Crystal, Symmetry, Theory, Remark, Result
Mn3BiI3, Pm, DFT-r2SCAN, not the ground state; doubtful: it relaxed to a cell whose proportions differ from the given one's by over 8%, cell volume V 272.3 Å³; number of formula units Z 1
MgCu2SnTe4, Amm2, SevenNet-l3i5 (machine-learned potential), -, cell volume V 497.8 Å³; number of atoms in the cell 16; volume per atom 31.11 Å³
2H-SnS2, P-3m1, PBE+D3(BJ), -, cell volume V (3 atoms) 67.70 Å³; volume per atom 22.57 Å³
Ir4Ga3Si, Im-3m, DFT-PBEsol, -, cell volume V (16 atoms) 217.6 Å³; volume per atom 13.60 Å³
AlB5N5P, Cm, GFN1-xTB (tight binding), -, cell volume V 294.3 Å³; number of atoms in the cell 24
BaMnTcO6, P312, r²SCAN+U, -, cell volume V 128.3 Å³; number of atoms in the cell 9
Ag4NiIn3, P2/m, PET-OMat-S (machine-learned potential), -, cell volume V 153.0 Å³; number of atoms in the cell 8
rock-salt CaS, -, HSE06+D3, -, cell volume V (8 atoms) 176.1 Å³
Zr2Cu3, P4/nmm, DFT-r2SCAN, -, cell volume V (10 atoms) 160.9 Å³
TiVO4, I4_1md, DFT-r2SCAN, -, cell volume V 243.6 Å³; number of atoms in the cell 24
KAs4O6Br, P6/mmm, DFT-HSE06, -, cell volume V 221.8 Å³; number of formula units Z 1
WSeS, Pnnm, r²SCAN+rVV10, -, cell volume V (Z = 4) 233.0 Å³; volume per atom 19.42 Å³